Simulation summary

Q: What does r²SCAN+D4 give for GaIn₃AlN₅ (R3m)?
A: The volume of the conventional unit cell (hexagonal axes, 30 atoms) is 406.8 Å³.